{"formula": "La1 Pd1 Si2 Zn1", "sg": "#119", "xc": "r²SCAN", "reflectance trough wavelength [nm]": 570, "reflectivity at the dip wavelength [%]": 45}
{"formula": "Sn1 Zn3 Zr2", "sg": "#69", "xc": "r²SCAN", "reflectance trough wavelength [nm]": 480, "reflectivity at the dip wavelength [%]": 42}
{"formula": "Ga1 In1 Rh1", "sg": "#189", "xc": "r²SCAN", "reflectance trough wavelength [nm]": 410, "reflectivity at the dip wavelength [%]": 42}
{"formula": "Ir1 Zn6", "sg": "#65", "xc": "r²SCAN", "reflectance trough wavelength [nm]": 510, "reflectivity at the dip wavelength [%]": 44}
{"formula": "Al3 Si2 Y3", "sg": "#63", "xc": "r²SCAN", "reflectance trough wavelength [nm]": 720, "reflectivity at the dip wavelength [%]": 49}
{"formula": "Ba1 Cu1 Sn2", "sg": "#63", "xc": "r²SCAN", "reflectance trough wavelength [nm]": 440, "reflectivity at the dip wavelength [%]": 43}
{"formula": "O1 Sc6 Sn2", "sg": "#225", "xc": "r²SCAN", "reflectance trough wavelength [nm]": 680, "reflectivity at the dip wavelength [%]": 34}
{"formula": "Cu1 Rh1 Ti4", "sg": "#65", "xc": "r²SCAN", "reflectance trough wavelength [nm]": 690, "reflectivity at the dip wavelength [%]": 60}
{"formula": "La5 S6", "sg": "#12", "xc": "r2SCAN+rVV10", "reflectance trough wavelength [nm]": 630, "reflectivity at the dip wavelength [%]": 7}
{"formula": "Ag1 Au2 Ca1 Zn2", "sg": "#164", "xc": "r²SCAN", "reflectance trough wavelength [nm]": 720, "reflectivity at the dip wavelength [%]": 70}
{"formula": "BaMgRh", "sg": "P4/nmm", "xc": "r²SCAN", "reflectance trough wavelength [nm]": 410, "reflectivity at the dip wavelength [%]": 49}
{"formula": "cubic Laves phase YCo2", "xc": "r²SCAN", "reflectance trough wavelength [nm]": 410, "reflectivity at the dip wavelength [%]": 51}
{"formula": "Cu4 In1 Sc5", "sg": "#123", "xc": "r²SCAN", "reflectance trough wavelength [nm]": 440, "reflectivity at the dip wavelength [%]": 36}
{"formula": "Ag1 Al3 Sr2", "sg": "#8", "xc": "r²SCAN", "reflectance trough wavelength [nm]": 690, "reflectivity at the dip wavelength [%]": 52}
{"formula": "Ba1 Rh1 Sn5", "sg": "#123", "xc": "r²SCAN", "reflectance trough wavelength [nm]": 390, "reflectivity at the dip wavelength [%]": 56}
{"formula": "Li4Cd", "sg": "C2/m", "xc": "r²SCAN", "reflectance trough wavelength [nm]": 440, "reflectivity at the dip wavelength [%]": 42}